First-principles data

At the PBE level, Ge3N2 (R3m) shows a volume of the conventional unit cell (hexagonal axes, 15 atoms) of 211.6 Å³. According to r2SCAN, BaSn2Bi (Cm) has a volume of the conventional unit cell of 1068 Å³ and a number of atoms in the cell of 32. According to SevenNet-0 (machine-learned potential), Al8CuIr2Ni (C222) has a volume of the conventional unit cell of 369.0 Å³ and a number of formula units Z of 2. At the r2SCAN level, Br2Cs2I4S (I4/mmm) shows a volume of the conventional unit cell (18 atoms) of 726.4 Å³ and a volume per atom of 40.36 Å³. According to MACE-MPA-0 (machine-learned potential), CuNi3Sn2 (P-6m2) has a volume of the conventional unit cell (Z = 1) of 86.28 Å³. According to PBE, Co3Mo3Ta2 (Amm2) has a volume of the conventional unit cell of 232.0 Å³ and a number of atoms in the cell of 16. According to r2SCAN, AlF2MoNaO4 (P21/c) has a volume of the conventional unit cell of 464.8 Å³, a number of formula units Z of 4 and a volume per atom of 12.91 Å³. According to RPBE+D3, wurtzite SeZn (P63mc) has a volume of the conventional unit cell of 91.54 Å³, a number of atoms in the cell of 4 and a volume per atom of 22.89 Å³. At the PET-OMat-S (machine-learned potential) level, Bi4CsPt2Rb3 (Amm2) shows a volume of the conventional unit cell of 816.7 Å³ and a number of formula units Z of 2. According to SevenNet-0 (machine-learned potential), HfO4Si (Cmmm) has a volume of the conventional unit cell (Z = 2) of 123.5 Å³ and a volume per atom of 10.29 Å³. At the r2SCAN level, Ga2Mo4Ti (P2/m) shows a volume of the conventional unit cell (Z = 8) of 851.8 Å³. According to optB88-vdW, In4SSeTe2 (P3m1) has a volume of the conventional unit cell of 264.3 Å³, a number of formula units Z of 1 and a volume per atom of 33.03 Å³. According to PBEsol, Ba3Sc2S6 (I4/mmm) has a volume of the conventional unit cell (Z = 2) of 592.7 Å³. At the PBEsol level, Mg4ZrNbFe2Rh8 (I4/mmm) shows a volume of the conventional unit cell of 467.1 Å³ and a number of formula units Z of 2. At the r2SCAN+D3(BJ)-ATM level, InLuOY2 (P4/mmm) shows a volume of the conventional unit cell of 105.0 Å³ and a number of atoms in the cell of 5. According to r2SCAN, AgCd2GaSeS3 (Cm) has a volume of the conventional unit cell of 387.7 Å³ and a number of formula units Z of 2. At the PBEsol level, Ag2Cs2Te4Ti (C222) shows a volume of the conventional unit cell (18 atoms) of 615.6 Å³ and a volume per atom of 34.20 Å³. At the PET-OMAD-S+D3(BJ) (machine-learned potential) level, SnSi3S4Te4 (P1) shows a volume of the conventional unit cell of 314.2 Å³ and a number of formula units Z of 1. According to PBE, AsGa4P2Sb (R3m) has a volume of the conventional unit cell (hexagonal axes) of 570.3 Å³ and a number of formula units Z of 3. At the LDA level, Fe2O6PbSr (P4/mmm) shows a volume of the conventional unit cell (Z = 1) of 106.9 Å³. According to PBEsol, K2TaNbO6 (P4/mmm) has a volume of the conventional unit cell of 126.9 Å³ and a number of atoms in the cell of 10. At the AM05 level, NiGa2Al6 (P-62m) shows a volume of the conventional unit cell (Z = 1) of 141.0 Å³. According to r2SCAN, Li3SbSe4 (I-42m) has a volume of the conventional unit cell (Z = 2) of 405.4 Å³. According to r2SCAN, AgF6Fr2K (Fm-3m) has a volume of the conventional unit cell of 803.2 Å³ and a number of formula units Z of 4.